Computed values

We ran DFT-r2SCAN on orthorhombic Mg3Zn intermetallic (Cmcm) and found that its magnetic moment is 0.00 μB per formula unit.
We ran DFT-r2SCAN on orthorhombic zinc tantalum nitride ZnTaN2 (Cmcm) and found that its magnetic moment is 0.00 μB per formula unit.
When rhombohedral TlBa4Pb2InO12 (R-3) is calculated with r²SCAN+rVV10, the magnetic moment is 0.00 μB per formula unit.
We ran DFT-HSE06 on olivine-type Ca2GeO4 and found that its magnetic moment is 0.00 μB per formula unit.
When trigonal Co8NiPd intermetallic (P3m1) is calculated with rMS-RPBEl (remark: another spin order may be lower), the magnetic moment is 14.98 μB per formula unit.
When HfZr2VN4 (I4/mmm) is calculated with DFT-HSE06 (remark: not the ground state), the magnetic moment is 1.98 μB per formula unit.
We ran optB86b-vdW on LuAuO (P4/nmm) and found that its magnetic moment is 0.00 μB per formula unit.
When hexagonal Th7Rh3 intermetallic (P6_3mc) is calculated with DFT-r2SCAN, the magnetic moment is 0.00 μB per formula unit.
When Fe3Pd12Ga (P4/mmm) is calculated with DFT-r2SCAN, the magnetic moment is 13.49 μB per formula unit.
When trigonal lead bismuth telluride Pb5Bi2Te8 (P-3m1) is calculated with r²SCAN+rVV10, the magnetic moment is 0.00 μB per formula unit.
When triclinic calcium silver cadmium telluride Ca5Ag12CdTe12 (P-1) is calculated with HSEsol, the magnetic moment is 0.00 μB per formula unit.
We ran DFT-r2SCAN on tetragonal tantalum molybdenum nickel germanide Ta4Mo2Ni16Ge7 (I4/mmm) and found that its magnetic moment is 0.00 μB per formula unit.
When rhombohedral CoNi2Zn intermetallic (R-3m) is calculated with DFT (LDA) (remark: another spin order may be lower), the magnetic moment is 2.50 μB per formula unit.
When LiInHfBr6 (R3) is calculated with DFT-r2SCAN, the magnetic moment is 0.00 μB per formula unit.
When hexagonal MnAl5 intermetallic (P-62m) is calculated with DFT-r2SCAN, the magnetic moment is 0.00 μB per formula unit.
We ran r²SCAN+rVV10 on hexagonal Ti5Ga3 intermetallic (P6_3/mcm) and found that its magnetic moment is 1.75 μB per formula unit.
When triclinic lithium nickel iron oxide Li4Ni3FeO8 (P-1) is calculated with r²SCANh, the magnetic moment is 0.00 μB per formula unit.
We ran r²SCAN+rVV10 on tetragonal cesium neodymium telluride CsNd2Te6 (I4/mmm) (remark: 4f moments left out) and found that its magnetic moment is 0.00 μB per formula unit.
We ran DFT-HSE06 on tetragonal barium terbium niobium oxide Ba2TbNbO6 (I4/m) (remark: other calculations of this phase find no net moment) and found that its magnetic moment is 6.0 μB per formula unit.
We ran r²SCAN+rVV10 on hexagonal YNi2Al3 intermetallic (P6/mmm) and found that its magnetic moment is 0.00 μB per formula unit.
When tetragonal yttrium magnesium silicide YMg2Si2 (P4/mmm) is calculated with DFT-r2SCAN, the magnetic moment is 0.00 μB per formula unit.
When orthorhombic europium gallium selenide EuGa2Se4 (Fddd) is calculated with DFT-PBE, the magnetic moment is 3.5 μB per formula unit.
We ran SCAN on Cs2CrCl4 (I4/mmm) and found that its magnetic moment is 4.00 μB per formula unit.
We ran DFT-PBEsol on tetragonal Ca4Au3Pb intermetallic (P4/mmm) and found that its magnetic moment is 0.00 μB per formula unit.